Calculations on MnP-type PdGe (space group Pnma) with r²SCANh yield a cell volume (8 atoms) of 127.7 Å³ and a volume per atom of 15.96 Å³.